Simulation summary

With r2SCAN, we obtain for Mg2GeS4 (Pnma) a density of 2.87 g/cm3, a formation energy with respect to competing phases of -38 meV/atom and an atomisation energy per atom of 3.90 eV per atom.
Calculations on PbHgY (P-62m, no. 189) with r2SCAN yield a density of 10.21 g/cm3, a formation energy with respect to competing phases of 143 meV/atom, an atomisation energy per atom of 2.84 eV per atom and an electronic DOS g(EF) of 0.73 per eV per atom.
With r2SCAN+U, we obtain for CoRbF4 (P4/mbm, no. 127) a density of 4.06 g/cm3 and a formation energy with respect to competing phases of -33 meV/atom.
With r2SCAN+rVV10, we obtain for K2Na2PdSe4 (Cmmm) a density of 3.87 g/cm3, a formation energy with respect to competing phases of 57 meV/atom and an atomisation energy per atom of 3.12 eV per atom.
Calculations on MoNb2TaS2 (P4mm, no. 99) with r2SCAN+rVV10 yield a density of 8.74 g/cm3, an atomisation energy per atom of 6.43 eV per atom and an electronic DOS g(EF) of 0.51 per eV per atom.
Calculations on KTaO3 (Pm-3m) with r2SCAN yield a density of 7.00 g/cm3. Measurements on it find a density of 7.012 g/cm³ (cubic perovskite).
With r2SCAN, we obtain for KBa2GdS4 (I-42m) a density of 4.35 g/cm3, a formation energy with respect to competing phases of 246 meV/atom and an atomisation energy per atom of 4.64 eV per atom.
Calculations on Cr3K2S4 (Fmmm, no. 69) with r2SCAN+rVV10 yield a density of 2.98 g/cm3, a formation energy with respect to competing phases of 67 meV/atom and an atomisation energy per atom of 3.89 eV per atom.
With r2SCAN, we obtain for Pt5Mg3O12 (Pmmm, no. 47) (nonmagnetic calculation) a density of 9.24 g/cm3 and an atomisation energy per atom of 4.68 eV per atom.
Calculations on VFeCaO5 (P-1, no. 2) with r2SCAN+U yield a density of 3.84 g/cm3 and a formation energy with respect to competing phases of 31 meV/atom.
With r2SCAN, we obtain for Cd2Na (Fd-3m, no. 227) a density of 5.66 g/cm3 and an electronic DOS g(EF) of 0.33 per eV per atom.
With r2SCAN-D4, we obtain for SiGeO4 zeolite TON with 0 bridging CF2 groups a density of 2.66 g/cm3.
With r2SCAN, we obtain for ZnCl2O4 (C2, no. 5) a density of 3.33 g/cm3, a formation energy with respect to competing phases of 356 meV/atom and an atomisation energy per atom of 2.46 eV per atom.
With r2SCAN, we obtain for hexagonal bismuth(III) phosphate (P3121, no. 152) a density of 5.51 g/cm3, a formation energy with respect to competing phases of 10 meV/atom and an atomisation energy per atom of 4.92 eV per atom. Experiment gives it a density of 5.534 g/cm³ (ximengite, X-ray).
Calculations on Ni2V2O7 (C2/m) with r2SCAN+U yield a density of 4.24 g/cm3.
With r2SCAN, we obtain for B2 CuPd (Pm-3m, no. 221) a density of 10.67 g/cm3, an atomisation energy per atom of 4.12 eV per atom and an electronic DOS g(EF) of 0.554 per eV per atom.
With PBE, we obtain for Ta2RuPdSn2 (I-42d) a density of 11.10 g/cm3, a formation energy with respect to competing phases of 73 meV/atom and an atomisation energy per atom of 5.75 eV per atom.
Calculations on Bi2SrNa2O5 (P1, no. 1) with r2SCAN+rVV10 yield a density of 6.44 g/cm3 and an atomisation energy per atom of 4.18 eV per atom.
Calculations on K2CaSnI6 (P21/m) with r2SCAN yield a density of 3.05 g/cm3, a formation energy with respect to competing phases of 36 meV/atom and an atomisation energy per atom of 2.83 eV per atom.
Calculations on ScCuSe2 (P3m1, no. 156) with PBE yield a density of 5.19 g/cm3, a formation energy with respect to competing phases of 16 meV/atom and an atomisation energy per atom of 4.32 eV per atom. Experiment gives ScCuSe2 (trigonal, P-3) a density of 5.39 g/cm³ (X-ray).
Calculations on vanadyl difluoride (VOF2) (I41, no. 80) with r2SCAN+U yield a density of 2.42 g/cm3. Measurements on VOF2 (phase not stated) find a density of 3.396 g/cm³ (293 K, pycnometry).
With r2SCAN, we obtain for In2NiCe (Cmcm, no. 63) a density of 8.09 g/cm3, an atomisation energy per atom of 3.83 eV per atom and an electronic DOS g(EF) of 0.76 per eV per atom.
With r2SCAN, we obtain for Tl2RhNa (Cmcm, no. 63) a density of 9.72 g/cm3, an atomisation energy per atom of 2.74 eV per atom and an electronic DOS g(EF) of 0.42 per eV per atom.
With r2SCAN, we obtain for OsRu3Si2 (P4/mmm, no. 123) a density of 11.87 g/cm3, an atomisation energy per atom of 6.43 eV per atom and an electronic DOS g(EF) of 0.254 per eV per atom.